Q: What does DFT (LDA) give for Cu3Au-type Pd<sub>3</sub>Sn?
A: The calculated band gap is 0.0 eV.